## Zr2MoTc in Fm-3m
PBEsol results
total magnetic moment per formula unit: 0.00 μB

## AuThN in P4/nmm
r2SCAN results
total magnetic moment per formula unit: 0.00 μB

## VFe3 in Fmmm
r2SCAN results
remark: doubtful; another spin order may be lower
total magnetic moment per formula unit: 5.87 μB

## Al3BN4 in Cm
r2SCAN results
total magnetic moment per formula unit: 0.00 μB

## NiPtSi in F-43m
r2SCAN results
total magnetic moment per formula unit: 0.00 μB

## Mo6Fe11B5 in C2/m
PBE results
remark: another spin order may be lower
total magnetic moment per formula unit: 12.96 μB

## NiCr2O4 in I41/amd
r2SCAN+U results
remark: the magnetic order is undecided
total magnetic moment per formula unit: 1.00 μB

## Ca2YAs2 in P-3m1
r2SCAN results
total magnetic moment per formula unit: 0.00 μB

## Nb2SiC in P63/mmc
r2SCAN results
total magnetic moment per formula unit: 0.00 μB

## NiPtAl3 in P-3m1
r2SCAN results
total magnetic moment per formula unit: 0.00 μB

## HfV in Pm-3m
vdW-DF-cx results
remark: not the ground state
total magnetic moment per formula unit: 2.04 μB

## Y2Ge3N4 in P21
r2SCAN results
total magnetic moment per formula unit: 0.00 μB

## Cs2RbNpO5 in Cmcm
r2SCAN results
total magnetic moment per formula unit: 0.00 μB

## CaCo2O6 in P-31m
PBEsol results
total magnetic moment per formula unit: 4.00 μB

## LuNi2 Laves phase
r2SCAN results
total magnetic moment per formula unit: 0.00 μB

## TaNbS4 in Pm
r2SCAN+rVV10 results
total magnetic moment per formula unit: 0.00 μB